Simulation summary

La2Cu3InP4 [Pm] (temperature: 300) was studied in PET-MAD, anharmonic (SCPH), at 300 K, on a structure that the potential relaxed and DFT didn't, where its volume at 300 K by SCPH in a learned potential equals 20.48 Å³ per atom and its vibrational entropy at 300 K by SCPH in a learned potential equals 357 J/(mol K).
Li$_{3}$MoF$_{6}$ [No. 146] was studied in a learned potential, quasi-harmonic to first order, at constant pressure, on a structure that the potential relaxed and DFT didn't, where its heat capacity at constant pressure at 300 K by a learned potential equals 215 J/(mol K).
collapsed tetragonal CaFe$_{2}$As$_{2}$ [No. 139] was studied in DFT (PBEsol), where its lowest optical phonon at the zone centre (negative if imaginary) equals 157.5 cm⁻¹, its mean linear thermal expansion coefficient at 300 K equals 12.40 10⁻⁶/K, its mean Grüneisen parameter at 300 K equals 1.533, its heat capacity at constant pressure at 300 K equals 117.30 J/(mol K) and its entropy at 298.15 K equals 141.70 J/(mol K).
LuFe2B6 [Immm] was studied in r²SCAN, quasi-harmonic to first order, at constant pressure, with the electrons' part, if any, where its heat capacity at constant pressure at 300 K by r2SCAN equals 149.4 J/(mol K).
Within harmonic phonons (r²SCAN+U, with PBE+U's Born charges), NiF$_{3}$ [No. 148] is found to have a vibrational entropy at 298 K by r2SCAN+U of 78.0 J/(mol K), a lowest phonon among the waves that double the cell (negative if imaginary) by r2SCAN+U of 100 cm⁻¹, a ratio of the lowest phonon gap's upper edge to its lower (1 if there is no gap) by r2SCAN+U of 1.22, a highest phonon at Γ without the LO shift by r2SCAN+U of 621 cm⁻¹, a most imaginary phonon (negative, or 0 if there is none) by r2SCAN+U of 0 cm⁻¹ and a lowest optical phonon at Γ (negative if imaginary) by r2SCAN+U of 168 cm⁻¹.
Within PBEsol, harmonic, SrP2N4 [Ama2] is found to have a zero-point energy by PBEsol of 98.8 meV per atom and a vibrational entropy at 298 K by PBEsol of 102.2 J/(mol K).
NaCuSe [No. 129] (element: Cu) was studied in r²SCAN, harmonic, at constant volume, where its harmonic heat capacity at 298 K by r2SCAN equals 72.3 J/(mol K).
CrMo3 [Fm-3m] was studied in PET-OMAD-S (machine-learned potential), where its mean linear thermal expansion coefficient at 300 K equals 5.580 10⁻⁶/K, its mean Grüneisen parameter at 300 K equals 1.604, its heat capacity at constant pressure at 300 K equals 93.00 J/(mol K) and its entropy at 298.15 K equals 111.56 J/(mol K).
Within PBEsol, quasi-harmonic to first order, at constant pressure, with the electrons' part, if any, Y$_{3}$Ir [No. 62] is found to have a heat capacity at constant pressure at 300 K by PBEsol of 101.2 J/(mol K).
Within PBEsol, harmonic, TlSe-type TlInTe$_{2}$ (element: Tl) is found to have a ratio of the lowest phonon gap's upper edge to its lower (1 if there is no gap) by PBEsol of 1.18, a zero-point energy by PBEsol of 14.9 meV per atom, a vibrational entropy at 298 K by PBEsol of 215.2 J/(mol K), a mean frequency of Tl's vibrations by PBEsol of 37 cm⁻¹, a mean force constant of Tl by PBEsol of 19 N/m and a root-mean-square displacement of Tl along one axis at 0 K by PBEsol of 0.0505 Å.
MoSiAs [No. 129] was studied in DFT (PBEsol), where its lowest optical phonon at the zone centre (negative if imaginary) equals 128.7 cm⁻¹, its mean linear thermal expansion coefficient at 300 K equals 9.764 10⁻⁶/K, its mean Grüneisen parameter at 300 K equals 2.091, its heat capacity at constant pressure at 300 K equals 69.15 J/(mol K) and its entropy at 298.15 K equals 86.13 J/(mol K).
Within DFT (PBE), rock-salt RbF is found to have a mean linear thermal expansion coefficient at 300 K of 37.64 10⁻⁶/K, a mean Grüneisen parameter at 300 K of 1.684, a heat capacity at constant pressure at 300 K of 51.04 J/(mol K) and an entropy at 298.15 K of 83.10 J/(mol K). Experimentally, it has a linear thermal expansion coefficient of 34 10⁻⁶/K (NaCl structure, 298 K, dilatometer), a Grüneisen parameter of 1.43, a heat capacity of 50.5 J/(mol K) (B1, 298.15 K) and a standard entropy of 74 J/(mol K) (298 K).
B2 Mg$_{0.5}$Hg$_{0.5}$ (MgHg) was studied in DFT (PBEsol), where its mean linear thermal expansion coefficient at 300 K equals 25.34 10⁻⁶/K, its mean Grüneisen parameter at 300 K equals 2.148, its heat capacity at constant pressure at 300 K equals 51.02 J/(mol K) and its entropy at 298.15 K equals 90.98 J/(mol K).
Within DFT (PBEsol), MgTe [No. 36] is found to have a mean linear thermal expansion coefficient at 300 K of 2.685 10⁻⁶/K, a mean Grüneisen parameter at 300 K of 0.252, a heat capacity at constant pressure at 300 K of 47.00 J/(mol K) and an entropy at 298.15 K of 78.42 J/(mol K). In experiments on MgTe (phase not stated), the standard entropy is 74.5 J/(mol K) (298 K).
Within PET-OMAD-S (machine-learned potential), BaFe$_{2}$P$_{2}$ [No. 139] is found to have a lowest optical phonon at the zone centre (negative if imaginary) of 99.94 cm⁻¹, a mean linear thermal expansion coefficient at 300 K of 15.23 10⁻⁶/K, a mean Grüneisen parameter at 300 K of 1.584, a heat capacity at constant pressure at 300 K of 110.95 J/(mol K) and an entropy at 298.15 K of 132.50 J/(mol K).
Within a learned potential, quasi-harmonic to first order, at constant pressure, on a structure that the potential relaxed and DFT didn't, LuNiC$_{2}$ [No. 38] is found to have a heat capacity at constant pressure at 300 K by a learned potential of 75.2 J/(mol K).